Computed values

crystal	symmetry	theory	result
OsLiNaCl₆	No. 163	r2SCAN	sizes of spin moments (with spin-orbit coupling, Os) 1.09 μB
VAu₂BaSe₄	No. 23	r2SCAN+rVV10	sizes of spin moments (with spin-orbit coupling, V) 1.09 μB
Mo₂MgAg₄Te₈O₂₄	No. 1	r2SCAN+U	sizes of spin moments (with spin-orbit coupling, Mo) 0.43 μB
AlPt₄Ni₃	No. 139	r2SCAN	sizes of spin moments (with spin-orbit coupling, Pt) 0.23 μB; net spin moment (with spin-orbit coupling) 3.18 μB per formula unit
FeTa2O6	Pbcn	r2SCAN+U	sizes of spin moments (with spin-orbit coupling, Fe) 3.44 μB; net spin moment (with spin-orbit coupling) 4.00 μB per formula unit
V₃AsTe₃	No. 176	r2SCAN	sizes of spin moments (with spin-orbit coupling, V) 1.66 μB
ThMn₂Na₃Se₆	No. 12	r2SCAN	sizes of spin moments (with spin-orbit coupling, Mn) 4.26 μB; net spin moment (with spin-orbit coupling) 9.00 μB per formula unit
PtPdRhNi	No. 119	r2SCAN	sizes of spin moments (with spin-orbit coupling, Ni) 0.99 μB; sizes of spin moments (with spin-orbit coupling, Rh) 0.99 μB; sizes of spin moments (with spin-orbit coupling, Pd) 0.37 μB; sizes of spin moments (with spin-orbit coupling, Pt) 0.46 μB; net spin moment (with spin-orbit coupling) 2.68 μB per formula unit